DFT results

HSE06 with spin–orbit coupling gives electrons in Ba1 O3 Ti1 (No. 11) a peak τ-scaled power factor σS²/τ at 300 K under the constraint abs(S) ≥ 100 μV K⁻¹ of 3.4 ×10¹⁰ W/(m K² s).
DFT (r2SCAN) gives Cu4 Ga3 In1 Y2 (No. 115) a worst-axis ρ_0λ of 14.2 ×10⁻¹⁶ Ω m².
DFT (r2SCAN) predicts that a neutral nitrogen vacancy (VN) in Al1 Ga3 N4 (No. 8) (lattice site 2a (0.44 0 0.77), μ_N at the N-rich limit) has a defect formation energy without geometry optimisation of 4.37 eV and a change in net magnetic moment of 1 μ_B.
DFT (r2SCAN) predicts that Sr2RhGa7 (P-4m2) has an average Bader volume of Sr of 18.8 Å³, an average Bader volume of Rh of 23.2 Å³ and an average Bader volume of Ga of 20.2 Å³.
PBE0 predicts that H1 Li1 Se1 (No. 40) has a lowest optical phonon frequency at Γ (imaginary shown as negative) of 80.11 cm-1.
r2SCAN+U predicts that Co1 Cs2 F6 K1 (No. 71) has a one-dimensional r.m.s. amplitude of vibration of cesium atoms at 298 K of 0.136 angstrom, a one-dimensional r.m.s. amplitude of vibration of potassium atoms at 298 K of 0.113 angstrom, a one-dimensional r.m.s. amplitude of vibration of cobalt atoms at 298 K of 0.096 angstrom and a one-dimensional r.m.s. amplitude of vibration of fluorine atoms at 298 K of 0.149 angstrom.
r2SCAN+rVV10 predicts that Cd1 In4 S1 Sb4 (No. 160) has a N(E_F) including spin-orbit coupling of 0.00 per eV per atom.
r2SCAN shifted to the HSE06 gap gives As2 Cl1 La5 O10 (No. 12) a threshold energy for direct absorption of 1 per micrometer of 4.64 eV, a calculated offset of the absorption onset above the band gap of 0.10 eV, a threshold energy for direct absorption of 10 per micrometer of 5.10 eV, a direct-transition absorption coefficient α(589 nm) of 0.00 per μm and a maximum theoretical PV efficiency for a 0.5-micrometer-thick absorber (direct absorption only) of 0.0 %.
hybrid DFT (HSE06) predicts that a (001)-oriented surface of Ca2 F1 Sb1 (No. 64) (terminated by a half layer of Ca over F, from the bulk band edges) has an E_vac − E_CBM of 0.4 eV.
DFT (r2SCAN) gives Li1 N7 P4 (No. 15) a convex hull distance ΔE_hull of 0.0 meV per atom, an E_coh per atom of 4.67 eV per atom and a density of 3.06 g cm⁻³.
DFT (r2SCAN) gives O4 Sn2 Ti1 (No. 135) a titanium 3d occupation number per atom of 1.9, an occupied Ti 3d band centre relative to the VBM of -4.71 eV, a tin 5s occupation number per atom of 1.6, an occupied Sn 5s band centre relative to the VBM of -4.33 eV, a tin 5p occupation number per atom of 1.2 and an occupied Sn 5p band centre relative to the VBM of -3.61 eV.
optB86b-vdW gives C1 Ge5 Si6 (No. 5) (remark: doubtful: it includes the strain energy of another functional's geometry) an E_form of 0.1 eV per atom.